First-principles data

crystal; space group; method; result
Ca2Au2AsBi; P3m1; PET-MAD-S 1.6 (machine-learned potential); "unit cell volume (Z = 1) 147.2 Å³; volume per atom 24.53 Å³"
Co1 Ni2 Zn1; P4/mmm, #123; MS1; unit cell volume (Z = 1) 44.25 Å³
Al1 Ba1 Sn1; P-6m2, #187; PET-OMat-S (machine-learned potential); "unit cell volume 98.28 Å³; number of formula units Z 1"
K2 O6 Po1 Ti1; Fm-3m, #225; PET-MAD-S 1.6 (machine-learned potential); "unit cell volume 517.4 Å³; number of atoms in the cell 40"
Cd2 S1 Te1; P-4m2, #115; PBEsol; "unit cell volume 117.3 Å³; number of formula units Z 1"
Fe1 Mn1 O21 Pb6 Si6 Tl1; R-3, #148; r2SCAN; "unit cell volume (hexagonal axes) 3108 Å³; number of atoms in the cell 216"
Pt9 Rh3 Y4; R-3, #148; r2SCAN; "unit cell volume (hexagonal axes) 2592 Å³; number of formula units Z 9"
Co3 Fe3 Ga2 Ir2; P4mm, #99; MACE-MPA-0 (machine-learned potential); unit cell volume (Z = 1) 127.1 Å³